DFT results

WGaB (space group Cmcm)
functional: DFT (r2SCAN)
cell volume V (Z = 4): 139.1 Å³

KLaTl$_2$I$_6$ (space group R3)
functional: PET-OMAD-S+D3(BJ) (machine-learned potential)
remark: doubtful: it relaxed to a cell whose proportions differ from the given one's by over 8%
unit-cell volume (hexagonal axes): 1265 Å³
number of formula units Z: 3
volume per atom: 42.17 Å³

Bi$_4$FeAl$_7$O$_{18}$ (space group P2)
functional: PBE+U
cell volume (Z = 1): 377.7 Å³
volume per atom: 12.59 Å³

YNiAl$_4$Si$_2$ (space group R-3m)
functional: PET-OMat-S (machine-learned potential)
unit cell volume (hexagonal axes): 438.6 Å³
number of formula units Z: 3

K$_2$TaNbS$_6$ (space group Pmm2)
functional: DFT-PBE
unit cell volume: 255.5 Å³
number of formula units Z: 1

LiMg4Au5Ge5 (space group I-4)
functional: DFT-PBEsol
cell volume V: 579.9 Å³
number of formula units Z: 2

WC-type NbN
functional: DFT-PBE
cell volume: 21.86 Å³
number of formula units Z: 1

Au$_2$AgSn (space group P4/mmm)
functional: DFT (LDA)
cell volume (Z = 1): 72.20 Å³

Zr$_2$Ir$_2$Sn (space group P4/mbm)
functional: DFT-PBE
unit-cell volume: 192.7 Å³
number of formula units Z: 2

Sr$_6$C$_{20}$P$_3$ (space group P-1)
functional: DFT (r2SCAN)
unit cell volume (Z = 1): 448.3 Å³
volume per atom: 15.46 Å³

half-Heusler LuNiBi
functional: DFT (LDA)
unit cell volume (Z = 4): 241.7 Å³

SnSi$_6$C$_7$ (space group Imm2)
functional: DFT-PBEsol
unit cell volume: 308.7 Å³
number of formula units Z: 2

Ti2NbHgC (space group P4/mmm)
functional: DFT-PBE
unit cell volume (5 atoms): 77.65 Å³

TiPtS$_4$ (space group P-3m1)
functional: rVV10
unit cell volume (6 atoms): 118.1 Å³

inverse spinel MgGa$_2$O$_4$ (space group Imma)
functional: GFN1-xTB (tight binding)
unit-cell volume: 297.0 Å³
number of atoms in the cell: 28

Cd3SeSTe (space group C2221)
functional: BEEF-vdW
cell volume: 750.0 Å³
number of atoms in the cell: 24
volume per atom: 31.25 Å³

Ti$_4$CdCu (space group Pmmn)
functional: DFT-PBEsol
unit-cell volume: 194.6 Å³
number of atoms in the cell: 12
volume per atom: 16.22 Å³

CsCeRh$_5$As$_2$ (space group P4/mmm)
functional: DFT-PBE
conventional cell volume: 191.8 Å³
number of formula units Z: 1

In$_2$AsSb (space group P-4m2)
functional: DFT (LDA)
unit-cell volume (4 atoms): 121.3 Å³
volume per atom: 30.34 Å³

Er(OH)3 (space group P63/m)
functional: DFT (r2SCAN)
unit cell volume: 116.2 Å³
number of atoms in the cell: 14

BaCu$_5$S$_4$ (space group Imm2)
functional: DFT (r2SCAN)
conventional cell volume (Z = 2): 351.4 Å³

NbTaRuC (space group P-6m2)
functional: PET-MAD-S 1.6 (machine-learned potential)
unit cell volume (Z = 2): 110.6 Å³

Mn$_3$Pb (space group P6$_3$/mmc)
functional: HSE12s
unit cell volume: 171.6 Å³
number of formula units Z: 2
volume per atom: 21.44 Å³

TiCuAg$_3$Al (space group Amm2)
functional: DFT-PBEsol
conventional cell volume: 183.8 Å³
number of formula units Z: 2
volume per atom: 15.31 Å³

La2Ni2O5 (space group C2/c)
functional: r²SCAN+U
unit cell volume (36 atoms): 458.3 Å³
volume per atom: 12.73 Å³

WSSe (space group Pm)
functional: rev-vdW-DF2
cell volume V (12 atoms): 231.9 Å³

Rb$_2$CdF$_4$ (space group I4/mmm)
functional: DFT (r2SCAN)
cell volume V: 270.3 Å³
number of atoms in the cell: 14
volume per atom: 19.31 Å³

VFeSb (space group F-43m)
functional: DFT (r2SCAN)
unit cell volume: 190.5 Å³
number of atoms in the cell: 12

MgZnCu$_2$N (space group P4/mmm)
functional: DFT-PBEsol
volume of the conventional unit cell (Z = 1): 66.86 Å³

VNiC (space group P4/nmm)
functional: DFT (r2SCAN)
cell volume (Z = 2): 58.62 Å³

schiavinatoite (BNbO$_4$)
functional: DFT (r2SCAN)
unit cell volume: 213.0 Å³
number of atoms in the cell: 24
volume per atom: 8.876 Å³

LiMgP (space group P4/nmm)
functional: DFT-PBE
unit-cell volume (Z = 2): 113.5 Å³